Computed values

* GdPt₂ (space group No. 227): DFT-r2SCAN states at the Fermi level per eV per atom of its element (Gd 5d) 0.50, states at the Fermi level per eV per atom of its element (Gd 4f) 0.043, states at the Fermi level per eV per atom of its element (Pt 5d) 0.24
* CaAl₂O₄ (monocalcium aluminate) (space group No. 4): DFT-r2SCAN shear modulus 50 GPa, Young's modulus 126 GPa